Within Boltzmann equation in r²SCAN, LaS3Sc (space group Pnma, orthorhombic) (temperature: 300) is found to have an orientationally averaged κ_lat at room temperature from r2SCAN of 2.42 W/(m·K), a κ_lat along the lowest-conductivity axis (T = 300 K, BTE, r²SCAN) of 2.08 W/(m·K), a ratio of maximum to minimum directional lattice thermal conductivity at room temperature from the Boltzmann transport equation with the r2SCAN functional of 1.29, a mean fractional phonon linewidth at room temperature from r²SCAN Boltzmann transport calculations of 2.12 % and a relative coherence contribution to the lattice thermal conductivity at room temperature (BTE, r2SCAN) of 11.71 %.